DFT results

r²SCAN+rVV10 gives tetragonal Sr2CaSnN [P4/mmm, no. 123] a states at the Fermi level of 0.57 per eV per atom.
DFT-r2SCAN gives MgFeIr2 [P4/mmm] a volume of 14.1 Å³ per atom.
r²SCAN+rVV10 gives orthorhombic Ba2In [Pnma, no. 62] a density of 5.01 g/cm³, a cohesive energy of 2.80 eV/atom and a states at Fermi level of 1.353 per eV per atom.
DFT-r2SCAN predicts that triclinic FeCo3 [P-1, no. 2] has a site moments (Fe) of 2.96 μB.
r²SCAN+U+rVV10 predicts that trigonal Rb3Ag2NiBr9 [P-3m1, no. 164] has a states at the Fermi level of 0.24 per eV per atom.
DFT-r2SCAN predicts that monoclinic Sc4Se5S [C2/m, no. 12] has an interband ε2 (3 eV) of 11 and an interband ε2 (5 eV) of 7.6.
DFT-HSE06 predicts that the triclinic CuRuF6(10-1) surface [P-1, no. 2] (a half layer of F termination above 2 F and CuRu, from the bulk band edges) has a surface electron affinity of 5.77 eV.
DFT-r2SCAN gives tetragonal ThRhSi3 [I4mm, no. 107] a bulk modulus of 140 GPa.